DFT results

compound; symmetry; system; method; remark; result
orthorhombic Ba₂PtH₆; #64; p-type transport; HSE06+SOC; -; "highest power factor over relaxation time (300 K) 87 ×10¹⁰ W/(m K² s); highest power factor over relaxation time (600 K) 120 ×10¹⁰ W/(m K² s); highest power factor over relaxation time (900 K) 140 ×10¹⁰ W/(m K² s)"
Nd4Cu2O7; C2/m; holes; r²SCAN+SOC; -; "highest power factor over relaxation time (300 K) 9.4 ×10¹⁰ W/(m K² s); highest power factor over relaxation time (600 K) 15 ×10¹⁰ W/(m K² s); highest power factor over relaxation time (900 K) 21 ×10¹⁰ W/(m K² s)"
orthorhombic AgSbS; #62; conduction-band electrons; r²SCAN+SOC; The undoped crystal's own electrons and holes change the coefficient by 10 μV/K or more up to 10¹⁸ per cm³ at 300 K, up to 10¹⁹ at 600 K and up to 10²⁰ at 900 K, and the second set's often at heavier doping and lower temperature too. Those values hang on the gap, and on giving electrons and holes the same relaxation time. r2SCAN usually makes a gap too narrow; "highest power factor over relaxation time (300 K) 12 ×10¹⁰ W/(m K² s); highest power factor over relaxation time (600 K) 25 ×10¹⁰ W/(m K² s); highest power factor over relaxation time (900 K) 37 ×10¹⁰ W/(m K² s)"
orthorhombic ordered Ba₀.₅Sr₁.₅Ge; #26; conduction-band electrons; r²SCAN+SOC; The undoped crystal's own electrons and holes change the coefficient by 10 μV/K or more up to 10¹⁸ per cm³ at 600 K and up to 10¹⁹ at 900 K, and the second set's often at heavier doping and lower temperature too. Those values hang on the gap, and on giving electrons and holes the same relaxation time. r2SCAN usually makes a gap too narrow. HSE06 gives these bands a gap of 0.54 eV; "highest power factor over relaxation time (with a coefficient of at least 100 microvolt per K, 300 K) 2.3 ×10¹⁰ W/(m K² s); highest power factor over relaxation time (with a coefficient of at least 100 microvolt per K, 600 K) 6.4 ×10¹⁰ W/(m K² s); highest power factor over relaxation time (with a coefficient of at least 100 microvolt per K, 900 K) 15 ×10¹⁰ W/(m K² s)"
Ca3AsN; Pm-3m; holes; r²SCAN+SOC; The undoped crystal's own electrons and holes change the coefficient by 10 μV/K or more up to 10¹⁸ per cm³ at 900 K, and the second set's often at heavier doping and lower temperature too. Those values hang on the gap, and on giving electrons and holes the same relaxation time. r2SCAN usually makes a gap too narrow. HSE06 gives these bands a gap of 1.44 eV; "highest power factor over relaxation time (300 K) 5.1 ×10¹⁰ W/(m K² s); highest power factor over relaxation time (600 K) 17 ×10¹⁰ W/(m K² s); highest power factor over relaxation time (900 K) 31 ×10¹⁰ W/(m K² s)"
monoclinic protactinium oxytribromide; #12; p-type transport; r²SCAN+SOC; -; "highest power factor over relaxation time (300 K) 7.2 ×10¹⁰ W/(m K² s); highest power factor over relaxation time (600 K) 12 ×10¹⁰ W/(m K² s); highest power factor over relaxation time (900 K) 16 ×10¹⁰ W/(m K² s)"
monoclinic Ga₄SnS₇; #7; p-type transport; r²SCAN+SOC; -; "highest power factor over relaxation time (300 K) 6.4 ×10¹⁰ W/(m K² s); highest power factor over relaxation time (600 K) 12 ×10¹⁰ W/(m K² s); highest power factor over relaxation time (900 K) 13 ×10¹⁰ W/(m K² s)"
LaInO3; Imma; holes; HSE06+SOC; -; "highest power factor over relaxation time (300 K) 14 ×10¹⁰ W/(m K² s); highest power factor over relaxation time (600 K) 43 ×10¹⁰ W/(m K² s); highest power factor over relaxation time (900 K) 62 ×10¹⁰ W/(m K² s)"